NbAs(101) on a NdPO₄(010) substrate | r2SCAN+rVV10 with HSE06 band edges (remark: this method failed a lab check: a barrier's change between two metals on one substrate; 4f levels left out) | Schottky barrier Φ_n 3.21 eV | Schottky barrier Φ_p 4.31 eV
intermetallic Sc₃TiRh₄ (P4/mmm, #123) | r2SCAN | imaginary part of the dielectric constant due to interband transitions at 3 eV 11 | imaginary part of the dielectric constant due to interband transitions at 5 eV 13
intermetallic Ta₃Mo (Pmma, #51), (001) facet, t_film = 9.2 Å | r2SCAN | DOS near E_F (about ±0.2 eV) 1.009 states/eV per atom
silver tetrathioarsenate (Ag₃AsS₄) (I-42m, #121) | r2SCAN | lowest antisite pair formation energy 2.61 eV
Sc₂InAl₃N₆ (scandium indium aluminum nitride) (P3m1, #156) | PBEsol | bulk modulus K 226 GPa
(O2)PbF5 (P-1) | r2SCAN+rVV10 | 2p orbital population per F atom (occupied states) 5.5 | centroid of the occupied F 2p PDOS (E_VBM = 0) -1.47 eV
YNbC₂ (yttrium niobium carbide) (R-3m, #166) | r2SCAN | C11 408 GPa | C12 101 GPa | C13 115 GPa | C33 422 GPa | C44 160 GPa | C14 18.5 GPa
LiLuS₂ (lithium lutetium sulfide) (I4₁/amd, #141) | PET-OMat-S (machine-learned potential) | volume per atom 19.5 Å³ per atom
intermetallic TiRhIn (P4/mmm, #123) | r2SCAN | G-modulus 67.0 GPa | Young's modulus of elasticity 173 GPa | negative ratio of transverse to axial strain 0.29 | density ρ 8.67 g cm⁻³ | bulk modulus 139 GPa | universal elastic anisotropy (A_U) 0.45
In(TeO3)Cl (P21/c), electrons | r2SCAN with spin–orbit coupling | S at carrier concentration 1e+18 cm⁻³ and T = 300 K -557 μV/K | S at carrier concentration 1e+19 cm⁻³ and T = 300 K -362 μV/K | S at carrier concentration 1e+20 cm⁻³ and T = 300 K -190 μV/K | S at carrier concentration 1e+21 cm⁻³ and T = 300 K -84 μV/K
InₓGa₁₋ₓP (x = 0.1875)–AlₓGa₁₋ₓAs (x = 0.5625) heterointerface on GaAs(001) | HSE06 with spin–orbit coupling | E_c(Al₀.₅₆₂₅Ga₀.₄₃₇₅As) - E_c(In₀.₁₈₇₅Ga₀.₈₁₂₅P) 0.149 eV | E_v(In₀.₁₈₇₅Ga₀.₈₁₂₅P) - E_v(Al₀.₅₆₂₅Ga₀.₄₃₇₅As) -0.041 eV | calculated band gap of In₀.₁₈₇₅Ga₀.₈₁₂₅P 1.849 eV | calculated band gap of Al₀.₅₆₂₅Ga₀.₄₃₇₅As 1.956 eV
O4 Pt1 Se1 (Cmcm, #63) | PBEsol | volume per atom 11.7 Å³ per atom
dilithium hexafluorozirconate (Li₂ZrF₆) (P-31m, #162), (10-10) facet, LiF₂-terminated, with ZrF₂ beneath, from the bulk band edges | r2SCAN | CBM depth below vacuum 1.86 eV
Ir2GeB2 (I4/mmm) | PET-OMAD-S (machine-learned potential) (remark: without LO-TO splitting) | highest optical phonon frequency at Γ 630 cm^-1
Cs₂MgHg₂Te₄ (cesium magnesium mercury telluride) (Ibam, #72) | r2SCAN+rVV10 | E_form -0.82 eV atom⁻¹
In4N3P (Pm) | GFN1-xTB (tight binding) | volume per atom 19.6 Å³ per atom